First-principles data

crystal & symmetry & functional & result \\
\hline
BiTe & P-3m1 & r²SCAN & unit cell volume 435.2 Å³; number of formula units Z 6 \\
Mg$_2$ScN & R$\bar{3}$m & r²SCAN+D3(BJ) & volume of the conventional unit cell (hexagonal axes, 12 atoms) 206.4 Å³ \\
Cs$_2$ZnPdCl$_6$ & I4/mmm & r²SCAN+rVV10 & unit cell volume (Z = 2) 538.2 Å³ \\
HfTi$_2$GeO$_8$ & Pm & PBE & cell volume (12 atoms) 209.2 Å³ \\